RaGeF6 (space group R-3) by r2SCAN shifted to the HSE06 gap -> refractive index in the long-wavelength limit 1.50, high-frequency dielectric constant ε∞ 2.25, 589 nm refractive index 1.51, long-wavelength refractive-index anisotropy 0.016, birefringence at 589 nm 0.016, Abbe number 110
Cs3TmF6 (space group P-1) by r2SCAN shifted to the HSE06 gap -> refractive index in the long-wavelength limit 1.48, high-frequency dielectric constant ε∞ 2.18, 589 nm refractive index 1.49, long-wavelength refractive-index anisotropy 0.002, birefringence at 589 nm 0.002, Abbe number 85
Rb₂CaSi₄O₁₀ (space group P1̄) by r2SCAN shifted to the HSE06 gap -> refractive index in the long-wavelength limit 1.53, high-frequency dielectric constant ε∞ 2.35, 589 nm refractive index 1.54, long-wavelength refractive-index anisotropy 0.010, birefringence at 589 nm 0.010, Abbe number 73
C6H16N2O7P2Zn (space group P-1) by r2SCAN+rVV10 shifted to the HSE06 gap -> refractive index in the long-wavelength limit 1.62, high-frequency dielectric constant ε∞ 2.62, 589 nm refractive index 1.63, long-wavelength refractive-index anisotropy 0.018, birefringence at 589 nm 0.019, Abbe number 73
NaMgSbS3 (space group P21/m) by r2SCAN+rVV10 shifted to the HSE06 gap -> refractive index in the long-wavelength limit 2.87, high-frequency dielectric constant ε∞ 8.22, 589 nm refractive index 3.33, long-wavelength refractive-index anisotropy 0.203, birefringence at 589 nm 0.306, E_onset (direct absorption, α = 1/μm) 2.19 eV
Ba₂MgBi₂ (space group Cmc2₁) by r2SCAN shifted to the HSE06 gap + spin-orbit coupling -> refractive index in the long-wavelength limit 3.38, high-frequency dielectric constant ε∞ 11.4, 589 nm refractive index 3.80, long-wavelength refractive-index anisotropy 0.040, birefringence at 589 nm 0.204, E_onset (direct absorption, α = 1/μm) 0.70 eV
RbNdSeS (space group R3m) by r2SCAN+rVV10 shifted to the HSE06 gap -> refractive index in the long-wavelength limit 2.22, high-frequency dielectric constant ε∞ 4.93, 589 nm refractive index 2.35, long-wavelength refractive-index anisotropy 0.114, birefringence at 589 nm 0.155, Abbe number 11
SrNb₈O₁₄ (space group Pbam) by r2SCAN shifted to the HSE06 gap -> refractive index in the long-wavelength limit 3.24, high-frequency dielectric constant ε∞ 10.5, 589 nm refractive index 3.14, long-wavelength refractive-index anisotropy 0.390, birefringence at 589 nm 0.270, E_onset (direct absorption, α = 1/μm) 0.94 eV
CsRb3Ag2Bi2 (space group Pm) by r2SCAN shifted to the HSE06 gap + spin-orbit coupling -> refractive index in the long-wavelength limit 2.80, high-frequency dielectric constant ε∞ 7.82, 589 nm refractive index 3.88, long-wavelength refractive-index anisotropy 0.506, birefringence at 589 nm 1.582, E_onset (direct absorption, α = 1/μm) 1.45 eV
ordered MoTe₀.₅S₁.₅ (space group P3m1) by r2SCAN+rVV10 shifted to the HSE06 gap -> refractive index in the long-wavelength limit 3.71, high-frequency dielectric constant ε∞ 13.8, 589 nm refractive index 5.19, long-wavelength refractive-index anisotropy 0.873, birefringence at 589 nm 2.234, E_onset (direct absorption, α = 1/μm) 1.71 eV
Sc(SeO₃)Br (space group Pnma) by r2SCAN shifted to the HSE06 gap -> refractive index in the long-wavelength limit 1.97, high-frequency dielectric constant ε∞ 3.89, 589 nm refractive index 2.02, long-wavelength refractive-index anisotropy 0.091, birefringence at 589 nm 0.100, Abbe number 27
LiRa4Sb3O12 (space group Im-3m) by r2SCAN shifted to the HSE06 gap -> refractive index in the long-wavelength limit 1.99, high-frequency dielectric constant ε∞ 3.97, 589 nm refractive index 2.04, Abbe number 28, E_onset (direct absorption, α = 1/μm) 3.51 eV, computed E_onset − Eg 0.26 eV
K₂AgBi (space group Cmcm) by r2SCAN+rVV10 shifted to the HSE06 gap -> refractive index in the long-wavelength limit 2.87, high-frequency dielectric constant ε∞ 8.22, 589 nm refractive index 4.50, long-wavelength refractive-index anisotropy 0.638, birefringence at 589 nm 1.870, E_onset (direct absorption, α = 1/μm) 1.85 eV
PN₂H (space group P2/c) by r2SCAN shifted to the HSE06 gap -> refractive index in the long-wavelength limit 1.88, high-frequency dielectric constant ε∞ 3.53, 589 nm refractive index 1.90, long-wavelength refractive-index anisotropy 0.055, birefringence at 589 nm 0.057, Abbe number 52
Mg2HfSnO6 (space group R3) by r2SCAN shifted to the HSE06 gap -> refractive index in the long-wavelength limit 1.88, high-frequency dielectric constant ε∞ 3.53, 589 nm refractive index 1.91, long-wavelength refractive-index anisotropy 0.030, birefringence at 589 nm 0.031, Abbe number 47
CsKNbF6 (space group P-31c) by r2SCAN shifted to the HSE06 gap -> refractive index in the long-wavelength limit 1.42, high-frequency dielectric constant ε∞ 2.01, 589 nm refractive index 1.43, long-wavelength refractive-index anisotropy 0.011, birefringence at 589 nm 0.012, E_onset (direct absorption, α = 1/μm) 7.97 eV
Pr₃Au₃Bi₄ (space group I4̄3d) by r2SCAN+rVV10 shifted to the HSE06 gap (remark: 4f levels left out) -> refractive index in the long-wavelength limit 5.22, high-frequency dielectric constant ε∞ 27.3, 589 nm refractive index 4.73, E_onset (direct absorption, α = 1/μm) 1.07 eV, computed E_onset − Eg 0.33 eV, E_onset (direct absorption, α = 10/μm) 1.17 eV
Bi₂SiO₅ (space group Pnma) by r2SCAN shifted to the HSE06 gap -> refractive index in the long-wavelength limit 2.12, high-frequency dielectric constant ε∞ 4.48, 589 nm refractive index 2.18, long-wavelength refractive-index anisotropy 0.079, birefringence at 589 nm 0.089, Abbe number 25
CmCoH₆ (space group R3̄m) by r2SCAN shifted to the HSE06 gap -> refractive index in the long-wavelength limit 2.63, high-frequency dielectric constant ε∞ 6.93, 589 nm refractive index 2.84, long-wavelength refractive-index anisotropy 0.076, birefringence at 589 nm 0.120, E_onset (direct absorption, α = 1/μm) 2.87 eV
InCrBr₆ (space group C2) by r2SCAN+U+rVV10 shifted to the HSE06 gap -> refractive index in the long-wavelength limit 2.07, high-frequency dielectric constant ε∞ 4.29, 589 nm refractive index 2.17, long-wavelength refractive-index anisotropy 0.055, birefringence at 589 nm 0.068, Abbe number 14
Sr₂CaBiN (space group P4/mmm) by r2SCAN+rVV10 shifted to the HSE06 gap -> refractive index in the long-wavelength limit 3.05, high-frequency dielectric constant ε∞ 9.32, 589 nm refractive index 3.54, long-wavelength refractive-index anisotropy 0.194, birefringence at 589 nm 0.127, E_onset (direct absorption, α = 1/μm) 0.69 eV
PbCdF₄ (space group P4/mmm) by r2SCAN shifted to the HSE06 gap -> refractive index in the long-wavelength limit 1.73, high-frequency dielectric constant ε∞ 3.00, 589 nm refractive index 1.76, long-wavelength refractive-index anisotropy 0.011, birefringence at 589 nm 0.011, Abbe number 39
K2BiF5 (space group Pnma) by r2SCAN shifted to the HSE06 gap + spin-orbit coupling -> refractive index in the long-wavelength limit 1.58, high-frequency dielectric constant ε∞ 2.50, 589 nm refractive index 1.60, long-wavelength refractive-index anisotropy 0.021, birefringence at 589 nm 0.023, Abbe number 39
MgZnSi2P4 (space group I-4) by r2SCAN shifted to the HSE06 gap -> refractive index in the long-wavelength limit 2.89, high-frequency dielectric constant ε∞ 8.37, 589 nm refractive index 3.17, long-wavelength refractive-index anisotropy 0.009, birefringence at 589 nm 0.024, E_onset (direct absorption, α = 1/μm) 2.80 eV